HSE gives AgAlS2 (P3m1) a net moment of 0.00 μB/atom.

r²SCAN gives CrBe3 (Pm-3m) a net moment of 0.00 μB/atom.

HSE gives BeO (Fm-3m) a net moment of 0.00 μB/atom.

r²SCAN predicts that LaTh2FeSb6 (C2) has a net moment of 0.00 μB/atom.

r2SCAN+rVV10 predicts that LaAuO2(SeO4) (C2/m) has a net moment of 0.00 μB/atom.

r²SCAN gives Y2C2H3 (C2/m) a net moment of 0.00 μB/atom.

r2SCAN+U gives CrO(AsO4) (Cc) a net moment of 0.00 μB/atom.

GGA-PBE gives Na2Pd (P4/nmm) a net moment of 0.00 μB/atom.

r²SCAN gives PrPt6B2 (P6/mmm) (remark: 4f moments left out) a net moment of 0.00 μB/atom.

HSE gives SrRu2O6 (P-31m) a net moment of 0.00 μB/atom.

r²SCAN predicts that HfFe2Ge2 (Pbcm) has a net moment of 0.00 μB/atom.

r2SCAN+rVV10 gives Pb2InBr5 (I4/mcm) a net moment of 0.00 μB/atom.

r2SCANh gives Sr2H3Cl (P-3m1) a net moment of 0.00 μB/atom.

optB86b-vdW predicts that Cs3Au3Hg (P-62m) has a net moment of 0.00 μB/atom.

r2SCAN+rVV10 predicts that MnFe3Ge2 (P-3m1) has a net moment of 1.51 μB/atom.

GGA-PBE predicts that Co3Ni3N2 (P321) ((1+1) SL) has a net moment of 0.26 μB/atom.

r²SCAN predicts that RbNaCoO(PO4) (P21/m) has a net moment of 0.00 μB/atom.

GGA-PBE predicts that La3Pt3Bi4 (I-43d) has a net moment of 0.00 μB/atom.

r2SCAN+rVV10 gives SrZn2N2 (P-3m1) a net moment of 0.00 μB/atom.

r2SCAN+rVV10 predicts that In2O2IBr (Pmm2) has a net moment of 0.00 μB/atom.

r2SCAN+rVV10 predicts that Na2CS3 (C2/c) has a net moment of 0.00 μB/atom.

r²SCAN predicts that Ru3P (I-4) has a net moment of 0.00 μB/atom.

r2SCAN+rVV10 predicts that Rb2Sn(OH)6 (R-3) has a net moment of 0.00 μB/atom.

r2SCAN+rVV10 gives BaSrYSbO6 (F-43m) a net moment of 0.00 μB/atom.

r²SCAN gives LaMnPN (P4/nmm) a net moment of 0.47 μB/atom.

HSE predicts that CsKFe4O7 (P312) has a net moment of 0.00 μB/atom.

r2SCAN+rVV10 gives Ba2PBr (R-3m) a net moment of 0.00 μB/atom.

GGA-PBE gives pyrochroite (Mn(OH)2) (P-3m1) a net moment of 0.00 μB/atom.

r2SCAN+rVV10 predicts that Cs3AuSe2 (R-3c) has a net moment of 0.00 μB/atom.

r²SCAN predicts that Cs2CoO3 (Cmcm) has a net moment of 0.00 μB/atom.

GGA-PBE predicts that TlBiSe2 (Amm2) has a net moment of 0.00 μB/atom.

GGA-PBE predicts that Na3Te (Pm-3m) has a net moment of 0.00 μB/atom.